Simulation summary

HSE06 gives RbCrS$_2$ (C2/c) (remark: doubtful: it relaxed to a cell whose proportions differ from the given one's by over 8%) a conventional cell volume (Z = 4) of 476.2 Å³.
r2SCAN+rVV10 predicts that Cs$_3$Sb$_2$I$_6$Br$_3$ (R3m) has a conventional cell volume (hexagonal axes, Z = 3) of 1761 Å³.
rev-vdW-DF2 gives GeSbTe$_3$ (R3m) a conventional cell volume (hexagonal axes) of 450.5 Å³, a number of atoms in the cell of 15 and a volume per atom of 30.03 Å³.
PET-OMat-S (machine-learned potential) predicts that Ba$_2$AlSb (Amm2) has a conventional cell volume of 305.6 Å³, a number of atoms in the cell of 8 and a volume per atom of 38.20 Å³.
r2SCAN gives YScIn$_2$O$_6$ (R3) a conventional cell volume (hexagonal axes) of 388.2 Å³ and a number of atoms in the cell of 30.
PBEsol gives In$_2$Ga$_2$PSb$_3$ (R3m) a conventional cell volume (hexagonal axes, 48 atoms) of 1406 Å³ and a volume per atom of 29.29 Å³.
r2SCAN gives GaAl$_3$Sb$_4$ (Pmm2) a conventional cell volume of 234.6 Å³ and a number of formula units Z of 1.
PBEsol gives MoRh$_2$ (Cmcm) a conventional cell volume of 167.7 Å³ and a number of formula units Z of 4.
HSE06 gives MgSc$_2$Ti (Cmmm) a conventional cell volume of 177.3 Å³ and a number of formula units Z of 2.
r2SCAN+rVV10 gives Ga$_2$Se$_2$S (Cc) a conventional cell volume of 476.0 Å³ and a number of formula units Z of 4.
PBEsol gives Zr$_2$Ta$_2$Pt (I4/mmm) a conventional cell volume of 185.2 Å³ and a number of formula units Z of 2.
PBEsol predicts that ZrTi$_2$N$_3$ (I4/mmm) has a conventional cell volume (12 atoms) of 123.2 Å³.
r2SCAN gives LaRuSiO$_5$ (P2$_1$2$_1$2$_1$) a conventional cell volume (32 atoms) of 388.5 Å³.
WC gives LiCuInAlSe4 (I-4) a conventional cell volume of 378.4 Å³ and a number of formula units Z of 2.
rev-vdW-DF2 predicts that In2Bi2Se5 (P-3m1) has a conventional cell volume (9 atoms) of 246.6 Å³ and a volume per atom of 27.40 Å³.
r2SCAN gives BaNiRhP$_2$ (I$\bar{4}$m2) a conventional cell volume of 192.9 Å³ and a number of atoms in the cell of 10.
r2SCAN gives LiMgLa$_2$Ir$_2$Si$_4$ (C222) a conventional cell volume of 365.1 Å³, a number of formula units Z of 2 and a volume per atom of 18.26 Å³.
r2SCAN predicts that Mn3Fe3Ga2 (P-4m2) has a conventional cell volume (8 atoms) of 104.5 Å³ and a volume per atom of 13.06 Å³.
r2SCAN+rVV10 gives Hf2Nb2CN3 (P-3m1) a conventional cell volume of 89.91 Å³ and a number of formula units Z of 1.
PBEsol gives RbCrSe$_2$ (R3m) a conventional cell volume (hexagonal axes) of 309.0 Å³ and a number of atoms in the cell of 12.
r2SCAN predicts that Ag$_2$BaFeV$_2$O$_8$ (P$\bar{3}$m1) has a conventional cell volume of 190.3 Å³ and a number of atoms in the cell of 14.
r2SCAN gives Hf$_3$C$_2$N (I4/mmm) a conventional cell volume of 146.4 Å³ and a number of atoms in the cell of 12.
r2SCAN gives Hf$_2$Mg$_2$C (R$\bar{3}$m) a conventional cell volume (hexagonal axes) of 296.5 Å³ and a number of formula units Z of 3.
SCAN+rVV10 predicts that HfTi$_3$CrC$_5$ (R3m) has a conventional cell volume (hexagonal axes) of 303.4 Å³, a number of atoms in the cell of 30 and a volume per atom of 10.11 Å³.